HSE06 hybrid DFT run on tetragonal SrTiN2 [P4/nmm] finished: cell volume = 115.0 Å³, number of formula units Z = 2, volume per atom = 14.38 Å³